{"compound": "orthorhombic Hf2TaTiO8", "space_group": "C222, #21", "method": "LDA", "magnetic moment [μB/atom]": 0.06}
{"compound": "rhombohedral SnGe4Se5", "space_group": "R3m, #160", "method": "r²SCAN+rVV10", "magnetic moment [μB/atom]": 0.00}
{"compound": "Hf3ZrTa4Nb8", "space_group": "Pm-3m", "method": "GGA-PBEsol", "magnetic moment [μB/atom]": 0.00}
{"compound": "tetragonal CrAg5P", "space_group": "P4/mmm, #123", "system": "on the lattice of CrPd5P", "method": "GGA-PBEsol", "magnetic moment [μB/atom]": 0.61}
{"compound": "cubic NaRhF6(001)", "space_group": "Fm-3m, #225", "system": "8.3 Å film", "method": "HSE", "magnetic moment [μB/atom]": 0.25}
{"compound": "monoclinic LaCrPO6", "space_group": "Cc, #9", "method": "r²SCAN+U", "remark": "the magnetic order is undecided", "magnetic moment [μB/atom]": 0.22}
{"compound": "orthorhombic La3ScIn2", "space_group": "Cmmm, #65", "method": "r²SCAN", "magnetic moment [μB/atom]": 0.00}
{"compound": "triclinic Eu(H2PO4)2·H2O", "space_group": "P-1, #2", "method": "r²SCAN+rVV10", "magnetic moment [μB/atom]": 0.39}